DFT results

We ran HSE06 on an O vacancy defect next to a substitutional N impurity at the O site in m-HfO₂ (remark: the host may rearrange around N_O–v_O(+5)) and found that its (5+/4+) transition level above the valence band is 1.01 eV and its (5+/4+) transition level below the conduction band is 4.68 eV. We ran r²SCAN+rVV10 on Fr₂SnBi₂ in Ibam and found that its absolute value of the nuclear quadrupole coupling constant of bismuth is 842 MHz and its highest zero-field quadrupole resonance frequency of the Bi nuclei is 138 MHz. When 151Eu Mössbauer spectroscopy of KEuFeH₆ in F4̄3m is calculated with r2SCAN, the europium isomer shift referenced to EuF₃ is -10.6 mm/s, the electric quadrupole interaction parameter eQV_zz for europium is 6.85 mm/s, the main component Vzz of the EFG tensor at Eu is 5.45 ×10²¹ V/m² and the asymmetry parameter of the electric field gradient at Eu is 0.00. We ran HSE06 on Cu₃Te₂ in P2₁/m and found that its calculated electronic band gap is 0.00 eV. When Pm-3m BaSnO3(100) on I4/mmm Ba3In2O6(001) is calculated with r²SCAN+rVV10 with HSE06 band edges, the hole barrier from the film into the substrate is -0.826 eV and the electron barrier from the substrate into the film is -0.358 eV. When a substitutional Na impurity at the Zr site (18-fold site) in Zr₂Ru₁₂Si₇ in P6̄ (site fraction 1/4) is calculated with SevenNet-l3i5 (machine-learned potential), the energy of substitution is 2.39 eV. Measurements on unstrained Cu (fcc, Fm-3m) find a resistivity of 1.7 μΩ cm (bulk). When Cu (+5.4% shear, axes [001] and [110]) is calculated with PBEsol, the resistivity ρ at 300 K is 1.7 μΩ·cm. As measured, Mg2V2O7 (phase not stated) has a density of 3.1 g/cm³ (298 K). When Mg₂V₂O₇ in C2/c is calculated with r2SCAN, the mass density is 2.98 g/cm³, the formation energy with respect to competing phases is 9 meV/atom and the E_coh is 5.74 eV/atom. We ran rVV10 on C15 YAl₂ and found that its stiffness matrix element C33 is 176 GPa, its stiffness matrix element C44 is 57.7 GPa and its stiffness matrix element C66 is 57.7 GPa. When Sc₄MnRu₃ in I4/mmm is calculated with r2SCAN, the main component Vzz of the EFG tensor at Sc is -0.84 ×10²¹ V/m², the asymmetry parameter of the electric field gradient at Sc is 0.59, the absolute value of the nuclear quadrupole coupling constant of scandium is 4.45 MHz and the highest zero-field quadrupole resonance frequency of the Sc nuclei is 0.919 MHz. We ran r2SCAN on CaB₄S₇ in Pmn2₁ and found that its average atomic basin volume of calcium from Bader analysis is 14.8 Å3, its average atomic basin volume of boron from Bader analysis is 3.7 Å3 and its average atomic basin volume of sulfur from Bader analysis is 22.9 Å3. When Ti₂Se in C2/m is calculated with HSE06, the largest magnitude of the magnetisation integrated over one Ti-centred atomic sphere is 0.98 μB. We ran HSE06 on Pd₃Au₂Sn₂ in C2/m and found that its calculated electronic band gap is 0.00 eV. When Ba₂ZnZrSe₅ in Cmc2₁ is calculated with r²SCAN+rVV10 shifted to the HSE06 gap, the n (E ∥ a, λ = 589 nm) is 3.15, the refractive index at 589 nm for light polarized along b is 2.97 and the nc(589 nm) is 2.80. We ran r²SCAN with spin–orbit coupling on TiFe₁₄Ga in Cmmm and found that its spin contribution to the magnetization is 2.06 T. When Zr₆FeBi₂ in P6̄2m is calculated with r2SCAN, the net magnetic moment μ is 0.00 Bohr magnetons per atom.